## monoclinic Ga4Se5S in Cm
PBEsol results
remark: doubtful
hole conductivity effective mass (directional harmonic mean): 0.786 m0

## tetragonal Li2InAlSe4 in I-4
WC results
hole conductivity effective mass (directional harmonic mean): 0.598 m0
maximum phonon frequency at Γ (simulation cell): 373.4 cm^-1